## CdZnSe<sub>2</sub> in P3m1, No. 156
PBE+D3(BJ) results
volume of the conventional unit cell: 103.1 Å³
number of formula units Z: 1

## ordered Cd<sub>0.5</sub>Zn<sub>0.5</sub>Te in P-4m2, No. 115
Stillinger-Weber (force field) results
volume of the unit cell: 124.2 Å³
number of atoms in the cell: 4
volume per atom: 31.05 Å³

## BeZnGe<sub>2</sub>As<sub>4</sub> in I-4, No. 82
HSE06 results
unit cell volume: 338.6 Å³
number of formula units Z: 2

## triclinic zinc molybdate
r2SCAN results
unit-cell volume: 517.3 Å³
number of formula units Z: 6